## Ti₃Nb intermetallic (space group Pmmn), +0.75% shear, axes [100] and [010]
PBEsol results
density of states within about 0.2 eV of the Fermi level: 1.288 states/eV per atom
energy relative to the unstrained cell: 0.083 meV/atom
shear stress: 0.205 GPa

## Th5Fe19P12 (space group C2/m)
r2SCAN results
net magnetic moment: 0.00 μB/atom

## HfZrS6 (space group Pm), holes
r²SCAN + spin-orbit coupling results
highest power factor over relaxation time (300 K): 15 ×10¹⁰ W/(m K² s)
highest power factor over relaxation time (600 K): 36 ×10¹⁰ W/(m K² s)
highest power factor over relaxation time (900 K): 54 ×10¹⁰ W/(m K² s)

## beryllium cadmium sulfide Be₄CdS₅ (space group I4̄m2)
LDA results
hole mass (harmonic mean over directions): 0.591 m_e